| compound | space group | functional | result |
|---|---|---|---|
| CdBiSb | P-1 | r²SCAN+rVV10 | ρ × λ (worst axis) 53.8 ×10⁻¹⁶ Ω m² |
| Sr2ZnGa3Al4 | P-4m2 | r²SCAN | ρ × λ (worst axis) 99.9 ×10⁻¹⁶ Ω m² |
| Ca2Rh2Sn3 | C2/m | r²SCAN | ρ × λ (worst axis) 28.8 ×10⁻¹⁶ Ω m² |
| Ca2MgRh2 | P4/mbm | r²SCAN | ρ × λ (worst axis) 27.1 ×10⁻¹⁶ Ω m² |
| TmOsB2 | Pnma | r²SCAN | ρ × λ (worst axis) 35.3 ×10⁻¹⁶ Ω m² |
| Co4Ni3 | Immm | r²SCAN | ρ × λ (worst axis) 10.4 ×10⁻¹⁶ Ω m²; spin polarization of the current 59 % |
| V2FeCoIr2Al2 | P-4m2 | r²SCAN | ρ × λ (worst axis) 18.0 ×10⁻¹⁶ Ω m²; spin polarization of the current 26 % |
| Y6Sb2PTe3 | C2/m | r²SCAN+rVV10 | ρ × λ (worst axis) 52.9 ×10⁻¹⁶ Ω m² |
| Na4LiPa3Se8 | R-3m | r²SCAN+rVV10 | ρ × λ (worst axis) 210 ×10⁻¹⁶ Ω m²; spin polarization of the current 100 % |
| Nb2MnAl3 | P6_3/mmc | r²SCAN | ρ × λ (worst axis) 26.4 ×10⁻¹⁶ Ω m² |
| La3SnC | P-1 | r²SCAN | ρ × λ (worst axis) 51.2 ×10⁻¹⁶ Ω m² |
| MgGaSn | I4mm | r²SCAN | ρ × λ (worst axis) 9.68 ×10⁻¹⁶ Ω m² |